Simulation summary

| compound | symmetry | system | method | remark | result |
|---|---|---|---|---|---|
| hexagonal PtScSi | P-62m, No. 189 | - | DFT (r2SCAN) | - | mean Bader basin volume (Sc) 10.5 Å³; mean Bader basin volume (Pt) 22.5 Å³; mean Bader basin volume (Si) 15.6 Å³ |
| orthorhombic Pt8Ba2Ge | Amm2, No. 38 | - | DFT (r2SCAN) | - | absorption of a small sphere in water (400 to 700 nm) 16 μm²/μm³; absorption of a small sphere in water (700 to 1350 nm) 4.9 μm²/μm³ |
| monoclinic PdMgY2O6 | P21/c, No. 14 | conduction-band electrons | r²SCAN with spin–orbit coupling | - | Seebeck coefficient at 900 K (doping 1e+18 per cm³) -816 μV/K; Seebeck coefficient at 900 K (doping 1e+19 per cm³) -618 μV/K; Seebeck coefficient at 900 K (doping 1e+20 per cm³) -419 μV/K; Seebeck coefficient at 900 K (doping 1e+21 per cm³) -222 μV/K |
| β-Ga2O3 | C2/m, No. 12 | hafnium–carbon complex (Hf_Ga–C_O) | PBE0 | the host may rearrange around C_O–Hf_Ga(+2) | binding energy (positive if they attract) (C_O(+1) + Hf_Ga(+1) → C_O–Hf_Ga(+2)) -0.46 eV |